Simulation summary

According to DFT (r2SCAN), La3Pd3Pt (No. 44) has a modulus of rigidity of 18.5 GPa, a Young's modulus of 51.5 GPa, a Poisson's ratio of 0.39, a density of 9.04 g cm⁻³, a modulus of hydrostatic compression of 79.7 GPa and an elastic anisotropy (universal index) of 0.41.
According to DFT (r2SCAN), IrAuSn4 (No. 123) has a modulus of rigidity of 25.6 GPa, a Young's modulus of 70.5 GPa, a Poisson's ratio of 0.38, a density of 10.3 g cm⁻³, a modulus of hydrostatic compression of 95.9 GPa and an elastic anisotropy (universal index) of 0.08.
According to r²SCAN+rVV10, Sr3SnS4 (I4/mmm) has a modulus of rigidity of 32.6 GPa, a Young's modulus of 81.9 GPa, a Poisson's ratio of 0.26, a density of 3.99 g cm⁻³, a modulus of hydrostatic compression of 55.8 GPa and an elastic anisotropy (universal index) of 1.1.
At the DFT (PBEsol) level, Zr2Ni3Si (No. 194) shows a modulus of rigidity of 90 GPa and a Young's modulus of 232 GPa.
According to DFT (r2SCAN), ordered Zr0.5Ti0.5Si (No. 31) has a modulus of rigidity of 101 GPa, a Young's modulus of 248 GPa, a Poisson's ratio of 0.23, a density of 5.00 g cm⁻³, a modulus of hydrostatic compression of 151 GPa and an elastic anisotropy (universal index) of 0.32.
At the DFT (r2SCAN) level, CaAs2O6 (P-31m) shows a modulus of rigidity of 73 GPa and a Young's modulus of 185 GPa.
At the DFT (r2SCAN) level, Mg3Ga2 (No. 127) shows a modulus of rigidity of 23.7 GPa, a Young's modulus of 61.8 GPa, a Poisson's ratio of 0.30, a density of 3.56 g cm⁻³, a modulus of hydrostatic compression of 50.9 GPa and an elastic anisotropy (universal index) of 1.3.
At the r²SCAN+rVV10 level, RbAs2S4 (P-1) shows a modulus of rigidity of 12.8 GPa, a Young's modulus of 30.8 GPa, a Poisson's ratio of 0.21, a density of 3.47 g cm⁻³, a modulus of hydrostatic compression of 13.8 GPa and an elastic anisotropy (universal index) of 3.0.
According to r²SCAN+rVV10, La3BiAsO (No. 11) has a modulus of rigidity of 32.4 GPa, a Young's modulus of 80.9 GPa, a Poisson's ratio of 0.25, a density of 6.52 g cm⁻³, a modulus of hydrostatic compression of 53.1 GPa and an elastic anisotropy (universal index) of 0.71.
According to DFT (r2SCAN), Sc2GaGe (No. 11) has a modulus of rigidity of 64.1 GPa, a Young's modulus of 156 GPa, a Poisson's ratio of 0.22, a density of 4.96 g cm⁻³, a modulus of hydrostatic compression of 91.2 GPa and an elastic anisotropy (universal index) of 0.41.
At the DFT (r2SCAN) level, ordered AlAs0.5P0.5 (No. 122) shows a modulus of rigidity of 48.2 GPa, a Young's modulus of 121 GPa, a Poisson's ratio of 0.26, a density of 3.06 g cm⁻³, a modulus of hydrostatic compression of 83.0 GPa and an elastic anisotropy (universal index) of 0.51.
At the DFT (r2SCAN) level, famatinite Cu3SbS4 shows a modulus of rigidity of 30 GPa and a Young's modulus of 80 GPa.
At the DFT (r2SCAN) level, CaZnGa (No. 62) shows a modulus of rigidity of 40.1 GPa, a Young's modulus of 96.9 GPa, a Poisson's ratio of 0.21, a density of 4.69 g cm⁻³, a modulus of hydrostatic compression of 54.8 GPa and an elastic anisotropy (universal index) of 0.28.
At the r²SCAN+rVV10 level, Ba2RhAg (R3m) shows a modulus of rigidity of 4.9 GPa, a Young's modulus of 13.5 GPa, a Poisson's ratio of 0.39, a density of 5.30 g cm⁻³, a modulus of hydrostatic compression of 16.8 GPa and an elastic anisotropy (universal index) of 6.4.
According to r²SCAN+rVV10, Sr5In2As6 (No. 55) has a modulus of rigidity of 32.6 GPa, a Young's modulus of 79.6 GPa, a Poisson's ratio of 0.22, a density of 5.05 g cm⁻³, a modulus of hydrostatic compression of 47.8 GPa and an elastic anisotropy (universal index) of 0.07.
According to DFT (r2SCAN), Sc8Te (No. 189) has a modulus of rigidity of 43.4 GPa, a Young's modulus of 105 GPa, a Poisson's ratio of 0.21, a density of 3.68 g cm⁻³, a modulus of hydrostatic compression of 60.4 GPa and an elastic anisotropy (universal index) of 0.05.